First-principles data

According to r2SCAN+U, the (110) surface of α-MnMoO4 in C2/m (ending in O over O and Mn2O4) has an outer atoms move out from slab middle (O) of -0.12 Å.

According to r2SCAN+rVV10, the (011) surface of Tl3PS4 in #62 (top layer S, then S) has an outer atoms move out from slab middle (S) of 0.01 Å.

According to r2SCAN meta-GGA, the (010) surface of Zn2GeAs3 in #9 (top layer half a layer of Zn2As2, then ZnGeAs2) has an outer atoms move out from slab middle (As) of -0.27 Å and an outer atoms move out from slab middle (Zn) of -0.47 Å.

According to r2SCAN meta-GGA, the (001) surface of SmRu2B2 in #70 (top layer Ru, then SmB2) has an outer atoms move out from slab middle (Ru) of -0.22 Å.

At the r2SCAN meta-GGA level, the (130) surface of CaAlO(BO3) in Ccc2 (ending in O over O (out of 3 O), CaAl, AlO, O2B, 2 O (out of 3 O), O and CaB) shows an outer atoms move out from slab middle (O) of -0.14 Å.

According to r2SCAN meta-GGA, the (0001) surface of Zr5AlSn3 in #193 (top layer half a layer of Zr2Al, then Zr3Sn3) has an outer atoms move out from slab middle (Zr) of -0.22 Å and an outer atoms move out from slab middle (Al) of -0.05 Å.

At the r2SCAN meta-GGA level, the (110) surface of Zr2CuSi4 in #63 (top layer Zr, then Si, Si and Cu) shows an outer atoms move out from slab middle (Zr) of -0.18 Å.

At the r2SCAN meta-GGA level, the (20-1) surface of FeHC5O4 in C2/m (ending in O over O and Fe2H2C10O4) shows an outer atoms move out from slab middle (O) of -0.14 Å.

At the r2SCAN+rVV10 level, the (001) surface of CuC4N2H4Cl2 in #12 (top layer Cl, then 2 H) shows an outer atoms move out from slab middle (Cl) of -0.03 Å.

At the r2SCAN meta-GGA level, the (111) surface of Ba2CePtO6 in Fm-3m (ending in half a plane of Pt over BaO3) shows an outer atoms move out from slab middle (Pt) of -0.51 Å.

According to r2SCAN meta-GGA, the (001) surface of MgGe2O5 in P-1 (ending in half a plane of Ge over O) has an outer atoms move out from slab middle (Ge) of -1.28 Å.

According to r2SCAN meta-GGA, the (110) surface of HfGeO4 in I41/a (ending in O over O and HfGe) has an outer atoms move out from slab middle (O) of 0.23 Å.

According to r2SCAN meta-GGA, the (100) surface of Ti3Pd5 in P4/mmm (ending in half a plane of Ti2Pd2 over TiPd3) has an outer atoms move out from slab middle (Ti) of -0.36 Å and an outer atoms move out from slab middle (Pd) of -0.15 Å.

At the r2SCAN meta-GGA level, the (101) surface of LiErO2 in I41/amd (ending in Li over O) shows an outer atoms move out from slab middle (Li) of -0.32 Å.

At the r2SCAN meta-GGA level, the (31-1) surface of KTlO in C2/m (ending in KTlO over KTlO) shows an outer atoms move out from slab middle (O) of -0.18 Å, an outer atoms move out from slab middle (K) of 0.12 Å and an outer atoms move out from slab middle (Tl) of 0.16 Å.

At the r2SCAN meta-GGA level, the (001) surface of CaTa2O6 in #12 (top layer half a layer of Ca, then O) shows an outer atoms move out from slab middle (Ca) of -0.41 Å.

According to r2SCAN meta-GGA, the (100) surface of Zr4GaSi in #97 (top layer 2 Zr, then GaSi) has an outer atoms move out from slab middle (Zr) of -0.16 Å.

According to r2SCAN+rVV10, the (10-12) surface of SrCd2As2 in #164 (top layer half a layer of Sr, then Cd) has an outer atoms move out from slab middle (Sr) of -0.14 Å.

At the r2SCAN meta-GGA level, the (101) surface of Hg2Cd in #139 (top layer Hg, then Cd) shows an outer atoms move out from slab middle (Hg) of -0.06 Å.

According to r2SCAN meta-GGA, the (10-10) surface of BaGe3 in #194 (top layer Ba, then Ge) has an outer atoms move out from slab middle (Ba) of -0.17 Å.

At the r2SCAN+rVV10 level, the (011) surface of Bi2GeS4 in #62 (top layer S, then BiS) shows an outer atoms move out from slab middle (S) of -0.23 Å.

According to r2SCAN meta-GGA, the (10-14) surface of ScInO3 in #148 (top layer O, then 2 O) has an outer atoms move out from slab middle (O) of -0.13 Å.

According to r2SCAN meta-GGA, the (001) surface of CoRu in #51 (top layer Co, then Ru) has an outer atoms move out from slab middle (Co) of -0.09 Å.

According to r2SCAN meta-GGA, the (130) surface of Sc4TeS2 in Cmcm (ending in Te over Sc) has an outer atoms move out from slab middle (Te) of 0.22 Å.